Calculated properties

formula; space group; method; result
Cu18 Ga8 In9 Ir1 O36; P-3m1, trigonal; r²SCANh; "volume of the conventional unit cell 881.3 Å³; number of formula units Z 1"
Na2CdPb; F-43m; DFT (PBE); "volume of the conventional unit cell (Z = 4) 422.9 Å³; volume per atom 26.43 Å³"
Ag3 Cu1 Se6 Si2; P1, triclinic; DFT (PBEsol); "volume of the conventional unit cell 277.1 Å³; number of formula units Z 1"
S1 Se1 Zr1; P3m1, trigonal; r²SCAN+rVV10; "volume of the conventional unit cell 72.69 Å³; number of formula units Z 1"
Cr1 Li2 Na1 O4; I-42m, tetragonal; DFT (r2SCAN); volume of the conventional unit cell (16 atoms) 179.4 Å³
SrCeF6; Fm-3m; DFT (r2SCAN); "volume of the conventional unit cell 770.2 Å³; number of atoms in the cell 32; volume per atom 24.07 Å³"
Bi4 Si1 Te7; P-3m1, trigonal; r²SCAN+D4; volume of the conventional unit cell (12 atoms) 404.3 Å³
Co1 Ga3; P4_2/mnm, tetragonal; LAK; "volume of the conventional unit cell (16 atoms) 262.9 Å³; volume per atom 16.43 Å³"
Cu1 Lu1 Sb2; P4/nmm, tetragonal; DFT (r2SCAN); "volume of the conventional unit cell 175.9 Å³; number of atoms in the cell 8"
Fe1 W3; Fm-3m, cubic; EAM (force field); "volume of the conventional unit cell 238.1 Å³; number of atoms in the cell 16"
Ca1 Ge2 Ir1 Ru1; I-4m2, tetragonal; DFT (r2SCAN); "volume of the conventional unit cell (10 atoms) 179.9 Å³; volume per atom 17.99 Å³"
O4 Ta1 Y1; P-4m2, tetragonal; DFT (PBE); volume of the conventional unit cell (6 atoms) 70.03 Å³
In1 La8 O24 Sc7; P-1, triclinic; hybrid DFT (HSE06); "volume of the conventional unit cell (Z = 1) 533.6 Å³; volume per atom 13.34 Å³"
Ag1 W1; Cmmm, orthorhombic; SCAN; "volume of the conventional unit cell (4 atoms) 64.28 Å³; volume per atom 16.07 Å³"
Ag1 Cl1 K2; Cmcm, orthorhombic; DFT (LDA); volume of the conventional unit cell (Z = 4) 485.5 Å³
C14H12Cl2N2O; P-1; r²SCAN+rVV10; "volume of the conventional unit cell (62 atoms) 644.8 Å³; volume per atom 10.40 Å³"
Au2 Se4 Si1 Zn1; Pmn2_1, orthorhombic; MACE-MPA-0+D3(BJ) (machine-learned potential); "volume of the conventional unit cell (Z = 2) 369.0 Å³; volume per atom 23.06 Å³"
Fe8O11; C2; r²SCAN+U; volume of the conventional unit cell (Z = 2) 448.8 Å³
ordered Al0.125Ga0.875P0.125As0.875; Cm, monoclinic; PBE+D4; volume of the conventional unit cell (32 atoms) 723.2 Å³
Cu1 Fe2 Li3 O6; C2/m, monoclinic; r²SCAN+U; "volume of the conventional unit cell 214.8 Å³; number of atoms in the cell 24; volume per atom 8.950 Å³"
Ba3 Si4; Immm, orthorhombic; MACE-MPA-0 (machine-learned potential); "volume of the conventional unit cell (Z = 2) 399.3 Å³; volume per atom 28.52 Å³"
FrNaCuPo2; I-4m2; DFT (PBEsol); volume of the conventional unit cell (Z = 2) 329.9 Å³
C1 Cs4 I3; Cmmm, orthorhombic; DFT (r2SCAN); volume of the conventional unit cell (32 atoms) 1555 Å³
Ag1 Pb2 Pd1 Pt4; I4/mmm, tetragonal; hybrid DFT (HSE06); volume of the conventional unit cell (Z = 2) 275.7 Å³